According to r²SCAN+rVV10, Si0.79Zr0.16Al0.05O0.867N0.739 glass (remark: a learned potential made the glass) has an electronic dielectric constant of 3.49 and a static dielectric constant of 8.31.

At the r2SCAN meta-GGA level, NiAl3O6 (space group R3, No. 146) shows a net moment of 0.10 μB per atom.

According to r²SCAN+rVV10, CsKPo2 (space group P-6m2) has a distance to the next valence band of 0.00 eV.

At the r2SCAN meta-GGA level, the a-HfO2–Hf3Ga interface (remark: a learned potential made the glass) shows a work function of the parted electrode of 3.565 eV and a unrelaxed work of separation of 3.644 J/m².

According to r2SCAN meta-GGA, Ag2AlBTe2Se2 (space group C2, No. 5) has a volume of 24.6 Å³ per atom.

At the HSE06 hybrid DFT level, Ti2O3 (space group C2/m, No. 12) shows a calculated least direct gap of 1.93 eV.

According to r2SCAN meta-GGA, P2SI4 (space group Fdd2) has a density of 3.37 g/cm³, an energy above competing phases of 34 meV/atom and a cohesive energy of 2.20 eV/atom.

At the a learned potential, on a structure that the potential relaxed and DFT didn't level, Ta2OsSi (space group P42/n, No. 86) shows a volume by a learned potential, on a structure that it relaxed and DFT didn't of 15.65 Å³ per atom, a formation energy by a learned potential, on a structure that it relaxed and DFT didn't of -0.483 eV per atom and an energy above rivals by a learned potential, on a structure that it relaxed and DFT didn't of 58 meV per atom.